First-principles data

r2SCAN+rVV10 predicts that C16H20CaO12P2 [P-1, No. 2] has a vib. entropy (50 K) of 56 J/(mol K), a vib. entropy (100 K) of 163 J/(mol K), a vib. entropy (200 K) of 357 J/(mol K), a vib. entropy (298 K) of 536 J/(mol K), a vib. entropy (600 K) of 1005 J/(mol K) and a vib. entropy (1000 K) of 1474 J/(mol K).
DFT (r2SCAN) gives MgZrPdAu [F-43m] a hull distance of 8 meV/atom, a cohesive energy Ec of 4.39 eV atom⁻¹, a DOS at EF of 0.60 per eV per atom, a bare electronic specific heat coefficient γ of 5.64 mJ/(mol K²), a crystallographic density Dx of 9.65 g/cc and a formation energy per atom including spin-orbit coupling of -0.680 eV atom⁻¹.
r2SCAN+rVV10 gives Cd4Te3S [Pmm2, No. 25] a vib. entropy (50 K) of 80.0 J/(mol K), a vib. entropy (100 K) of 167.2 J/(mol K), a vib. entropy (200 K) of 286.4 J/(mol K), a vib. entropy (298 K) of 361.6 J/(mol K), a vib. entropy (600 K) of 498.4 J/(mol K) and a vib. entropy (1000 K) of 600.0 J/(mol K).
r2SCAN+rVV10 predicts that AlPoBr [P21/c, No. 14] has a CV at 50 K of 36.6 J/(mol K), a CV at 100 K of 51.6 J/(mol K), a CV at 200 K of 65.4 J/(mol K), a CV at 298 K of 69.9 J/(mol K), a CV at 600 K of 73.5 J/(mol K) and a CV at 1000 K of 74.4 J/(mol K).
DFT (r2SCAN) predicts that Fe2Ir9Cu [P4/mmm] has a hull distance of 88 meV/atom, a cohesive energy Ec of 6.44 eV atom⁻¹, a DOS at EF of 1.01 per eV per atom, a bare electronic specific heat coefficient γ of 28.4 mJ/(mol K²), a crystallographic density Dx of 19.16 g/cc and a formation energy per atom including spin-orbit coupling of -0.004 eV atom⁻¹.
DFT (r2SCAN) predicts that Sc5HfN4 [C2/m, No. 12] has a hull distance of 55 meV/atom, a cohesive energy Ec of 6.27 eV atom⁻¹, a DOS at EF of 0.33 per eV per atom, a bare electronic specific heat coefficient γ of 7.7 mJ/(mol K²), a crystallographic density Dx of 5.46 g/cc and a formation energy per atom including spin-orbit coupling of -1.706 eV atom⁻¹.
DFT (r2SCAN) gives MoFeNi2 [I4/mmm, No. 139] a hull distance of 149 meV/atom, a cohesive energy Ec of 4.84 eV atom⁻¹, a DOS at EF of 0.69 per eV per atom, a bare electronic specific heat coefficient γ of 6.52 mJ/(mol K²) and a crystallographic density Dx of 9.34 g/cc.
a learned potential, quasi-harmonic to first order, at constant pressure, without any electrons' part, on a structure that the potential relaxed and DFT didn't predicts that TaNbOs8 [C2, No. 5] has a heat capacity at constant pressure at 300 K by a learned potential of 239 J/(mol K).
r2SCAN+rVV10, harmonic, at constant volume gives GaGeSe [R-3m] a CV(298 K) from r2SCAN harmonic phonons of 69.9 J/(mol K).
r2SCAN+rVV10 predicts that KAg2SbBr8 [P-1, No. 2] has a hull distance of 62 meV/atom, a cohesive energy Ec of 2.50 eV atom⁻¹, a DOS at EF of 0.32 per eV per atom, a bare electronic specific heat coefficient γ of 9.0 mJ/(mol K²), a crystallographic density Dx of 4.58 g/cc and a formation energy per atom including spin-orbit coupling of -0.666 eV atom⁻¹.
DFT (r2SCAN) predicts that ZrTaMn2Ir2Al2 [P-4m2, No. 115] has a hull distance of 85 meV/atom, a cohesive energy Ec of 5.81 eV atom⁻¹, a DOS at EF of 0.55 per eV per atom, a bare electronic specific heat coefficient γ of 10.32 mJ/(mol K²), a crystallographic density Dx of 11.01 g/cc and a formation energy per atom including spin-orbit coupling of -0.616 eV atom⁻¹.
As measured, Ti (α, A3, P63/mmc) has a Sommerfeld coefficient of 3.3 mJ/(mol K²). PBEsol+DMFT gives titanium (Ti) [Fd-3m, No. 227] an electronic specific heat coefficient of 19.39 mJ/(mol K²).